Computed values

## O4Sr2Tc (I4/mmm)
DFT (r2SCAN) results
maximum magnetic moment on an individual atom: 1.47 Bohr magnetons
Js: 0.00 T
magnetic energy difference ΔE = E_other − EFM (lowest-energy other order): -320 meV per magnetic atom

## F6SnV (R-3)
r²SCAN+U results
maximum magnetic moment on an individual atom: 0.83 Bohr magnetons
Js: 0.00 T
magnetic energy difference ΔE = E_other − EFM (lowest-energy other order): -1 meV per magnetic atom

## AgSn2Y5 (Cmcm)
DFT (r2SCAN) results
maximum magnetic moment on an individual atom: 0.06 Bohr magnetons
Js: 0.02 T
abs(P(EF)): 2 %
magnetic energy difference ΔE = E_other − EFM (lowest-energy other order): 5 meV per magnetic atom

## Cl6RbVW (Cm)
r²SCAN+U+rVV10 results
maximum magnetic moment on an individual atom: 2.41 Bohr magnetons
Js: 0.00 T
magnetic energy difference ΔE = E_other − EFM (lowest-energy other order): -186 meV per magnetic atom

## BaO6PaU (P4/nmm)
DFT (r2SCAN) results
remark: the magnetic order is undecided
maximum magnetic moment on an individual atom: 0.88 Bohr magnetons
Js: 0.07 T
magnetic energy difference ΔE = E_other − EFM (lowest-energy other order): 0.0 meV per magnetic atom

## K2Li3Sb (P-3m1)
DFT (r2SCAN) results
maximum magnetic moment on an individual atom: 0.07 Bohr magnetons
Js: 0.02 T
abs(P(EF)): 28 %

## FeGe2Tc4V (P4/mmm)
DFT-PBE results
maximum magnetic moment on an individual atom: 2.30 Bohr magnetons
Js: 0.00 T
abs(P(EF)): 0.0 %
magnetic energy difference ΔE = E_other − EFM (lowest-energy other order): -4 meV per magnetic atom

## Ir2MnZr (P4/mmm)
DFT (r2SCAN) results
maximum magnetic moment on an individual atom: 3.91 Bohr magnetons
Js: 0.00 T
abs(P(EF)): 0.0 %
magnetic energy difference ΔE = E_other − EFM (lowest-energy other order): -122 meV per magnetic atom